Calculated properties

Cl₆Cs₂CuI (space group #139) / r²SCAN+rVV10 / energy above hull: 32 meV/atom / cohesive energy: 2.82 eV/atom / density: 3.59 g/cm³ / formation energy with spin-orbit coupling: -1.319 eV/atom
Sr4Se3S (space group P2/c) / r²SCAN+rVV10 / energy above hull: 5 meV/atom / cohesive energy: 4.78 eV/atom / density: 4.35 g/cm³
C₁₂H₁₈Cl₃NO₂Si₂Ti (space group #2) / r²SCAN+rVV10 / energy above hull: 261 meV/atom / cohesive energy: 4.59 eV/atom / density: 1.54 g/cm³
CoGe₂MgO₆ (space group #2) / r²SCAN+U / energy above hull: 8 meV/atom / density: 4.91 g/cm³
F₆InNb (space group #148) / DFT (r2SCAN) / energy above hull: 24 meV/atom / cohesive energy: 4.77 eV/atom / density: 3.53 g/cm³
O₇RhSbY₂ (space group #74) / DFT (r2SCAN) / energy above hull: 0.0 meV/atom / cohesive energy: 5.84 eV/atom / density: 6.36 g/cm³ / formation energy with spin-orbit coupling: -2.557 eV/atom
CeIO (space group #129) / r²SCAN+rVV10 / energy above hull: 0.0 meV/atom / cohesive energy: 5.88 eV/atom / density: 6.11 g/cm³ / formation energy with spin-orbit coupling: -2.983 eV/atom
C₂₁H₁₅FO (space group #5) / r²SCAN+rVV10 / energy above hull: 203 meV/atom / cohesive energy: 5.36 eV/atom / density: 1.37 g/cm³